First-principles data

KYHgSe3 in Cmcm
functional: r2SCAN+rVV10
electrons per atom (filled shells, K 3p): 6.0
band centre from the valence band top (filled shells, K 3p): -13.57 eV
electrons per atom (filled shells, Y 4d): 1.8
electrons per atom (filled shells, Hg 5d): 9.9
band centre from the valence band top (filled shells, Hg 5d): -6.84 eV
electrons per atom (filled shells, Se 4p): 4.9

Sr4PdTi3O12 in P-1
functional: r²SCAN
electrons per atom (filled shells, Pd 4d): 7.8
band centre from the valence band top (filled shells, Pd 4d): -4.01 eV
electrons per atom (filled shells, Ti 3d): 2.0
band centre from the valence band top (filled shells, Ti 3d): -3.29 eV
electrons per atom (filled shells, O 2p): 5.0
band centre from the valence band top (filled shells, O 2p): -2.27 eV

NpAl2 in Fd-3m
functional: r²SCAN
electrons per atom (filled shells, Np 6d): 2.6
band centre from the Fermi level (filled shells, Np 6d): -2.37 eV
electrons per atom (filled shells, Np 5f): 4.1
band centre from the Fermi level (filled shells, Np 5f): -1.10 eV
electrons per atom (filled shells, Al 3p): 2.0
band centre from the Fermi level (filled shells, Al 3p): -3.13 eV

MnP-type PdGe in Pnma
functional: r²SCAN
electrons per atom (filled shells, Pd 4d): 9.2
band centre from the Fermi level (filled shells, Pd 4d): -4.02 eV
electrons per atom (filled shells, Ge 4s): 1.5
band centre from the Fermi level (filled shells, Ge 4s): -8.95 eV
electrons per atom (filled shells, Ge 4p): 2.6
band centre from the Fermi level (filled shells, Ge 4p): -3.96 eV

Y3Pt2Ag in Cmmm
functional: r²SCAN
electrons per atom (filled shells, Y 4d): 2.1
band centre from the Fermi level (filled shells, Y 4d): -2.64 eV
electrons per atom (filled shells, Pt 5d): 9.0
band centre from the Fermi level (filled shells, Pt 5d): -3.45 eV
electrons per atom (filled shells, Ag 4d): 9.7
band centre from the Fermi level (filled shells, Ag 4d): -5.45 eV

Sc2V2O7 in Fd-3m
functional: r2SCAN+U
electrons per atom (filled shells, Sc 3d): 1.1
band centre from the valence band top (filled shells, Sc 3d): -4.11 eV
electrons per atom (filled shells, V 3d): 2.9
band centre from the valence band top (filled shells, V 3d): -3.58 eV
electrons per atom (filled shells, O 2p): 4.9
band centre from the valence band top (filled shells, O 2p): -3.72 eV

Nb4NiInC2 in P-6m2
functional: r²SCAN
electrons per atom (filled shells, In 5p): 2.1
band centre from the Fermi level (filled shells, In 5p): -3.35 eV
electrons per atom (filled shells, C 2p): 3.1
band centre from the Fermi level (filled shells, C 2p): -4.67 eV

Pb(OH)I in Pnma
functional: r²SCAN
electrons per atom (filled shells, Pb 6s): 1.9
band centre from the valence band top (filled shells, Pb 6s): -6.20 eV
electrons per atom (filled shells, Pb 6p): 1.2
band centre from the valence band top (filled shells, Pb 6p): -2.92 eV
electrons per atom (filled shells, O 2p): 4.9
band centre from the valence band top (filled shells, O 2p): -3.70 eV

La2Ni4AlSn3 in P-4m2
functional: r²SCAN
electrons per atom (filled shells, La 5d): 2.2
band centre from the Fermi level (filled shells, La 5d): -2.33 eV
electrons per atom (filled shells, La 4f): 0.2
band centre from the Fermi level (filled shells, La 4f): -1.60 eV
electrons per atom (filled shells, Ni 3d): 8.9
band centre from the Fermi level (filled shells, Ni 3d): -1.70 eV

CsTa4S8 in R-3m
functional: r2SCAN+rVV10
electrons per atom (filled shells, Cs 5p): 6.0
band centre from the Fermi level (filled shells, Cs 5p): -9.43 eV
electrons per atom (filled shells, Ta 5d): 3.8
electrons per atom (filled shells, S 3p): 4.5
band centre from the Fermi level (filled shells, S 3p): -4.30 eV

La3Au2In3 in P-62m
functional: r²SCAN
electrons per atom (filled shells, In 5s): 1.2
band centre from the Fermi level (filled shells, In 5s): -5.33 eV
electrons per atom (filled shells, In 5p): 2.0
band centre from the Fermi level (filled shells, In 5p): -1.97 eV

Cs2SiO2(OH)2 in P-1
functional: r²SCAN
electrons per atom (filled shells, Cs 5p): 5.9
band centre from the valence band top (filled shells, Cs 5p): -7.00 eV
electrons per atom (filled shells, H 1s): 0.3
band centre from the valence band top (filled shells, H 1s): -6.32 eV
electrons per atom (filled shells, Si 3p): 1.0
band centre from the valence band top (filled shells, Si 3p): -3.69 eV

Rb2KBi in P63/mmc
functional: r2SCAN+rVV10
electrons per atom (filled shells, Rb 4p): 6.0
band centre from the valence band top (filled shells, Rb 4p): -12.31 eV
electrons per atom (filled shells, K 3p): 6.0
band centre from the valence band top (filled shells, K 3p): -14.83 eV
electrons per atom (filled shells, Bi 6s): 1.8
band centre from the valence band top (filled shells, Bi 6s): -8.96 eV

NiTiSnSe3 in P21/m
functional: r2SCAN+rVV10
electrons per atom (filled shells, Sn 5p): 1.9
electrons per atom (filled shells, Se 4p): 4.5
band centre from the Fermi level (filled shells, Se 4p): -3.88 eV

Zr4NiSi in I422
functional: r²SCAN
electrons per atom (filled shells, Zr 4d): 3.1
band centre from the Fermi level (filled shells, Zr 4d): -1.52 eV
electrons per atom (filled shells, Ni 3d): 8.8
band centre from the Fermi level (filled shells, Ni 3d): -2.27 eV
electrons per atom (filled shells, Si 3p): 3.1
band centre from the Fermi level (filled shells, Si 3p): -2.87 eV

Bi2NiMnO6 in C2/c
functional: r2SCAN+U
electrons per atom (filled shells, Bi 6s): 1.8
band centre from the valence band top (filled shells, Bi 6s): -8.42 eV
electrons per atom (filled shells, Bi 6p): 1.3
band centre from the valence band top (filled shells, Bi 6p): -3.82 eV
electrons per atom (filled shells, Ni 3d): 8.2
band centre from the valence band top (filled shells, Ni 3d): -3.15 eV